With MACE-MPA-0 (machine-learned potential), we obtain for orthorhombic PtMg2O4 (Cmmm, orthorhombic) a conventional cell volume (14 atoms) of 161.2 Å³ and a volume per atom of 11.51 Å³.
With optB86b-vdW, we obtain for Cu2CdI4 (I-42m) a unit cell volume of 450.9 Å³, a number of atoms in the cell of 14 and a volume per atom of 32.21 Å³.
Calculations on 3R-CuScO2 with HSE yield a unit-cell volume (hexagonal axes, Z = 3) of 154.5 Å³.
Calculations on Ba2CuBS4 (Fddd) with GGA-PBE yield a cell volume (Z = 8) of 1496 Å³ and a volume per atom of 23.38 Å³.
Calculations on trigonal Al9Ga2InN12 (P31m, trigonal) with PET-MAD-S 1.6 (machine-learned potential) yield a unit cell volume of 263.4 Å³ and a number of formula units Z of 1.
Calculations on cubic TaGaO4 (F-43m, cubic) with LDA yield a unit cell volume of 590.2 Å³ and a number of atoms in the cell of 24.
With r²SCAN, we obtain for Zr3Ga2 (P4/mbm) a cell volume of 199.2 Å³ and a number of formula units Z of 2.
Calculations on tetragonal Ni2PtAl5 (I4/mmm, tetragonal) with HSE yield a unit cell volume (Z = 2) of 212.4 Å³.
Calculations on monoclinic InScY2N4 (P2/m, monoclinic) with RPBE yield a unit cell volume of 110.9 Å³ and a number of atoms in the cell of 8.
Calculations on tetragonal Ru2BaSb2 (I4/mmm, tetragonal) with HSE yield a conventional cell volume (10 atoms) of 238.8 Å³.
With r2SCAN+D3(BJ)-ATM, we obtain for monoclinic Rb3Cs3H3BrCl2 (Cm, monoclinic) a cell volume V of 837.7 Å³ and a number of formula units Z of 2.
With r2SCAN+rVV10, we obtain for rhombohedral GaIn3LuN5 (R3m, rhombohedral) a cell volume V (hexagonal axes, 30 atoms) of 444.9 Å³.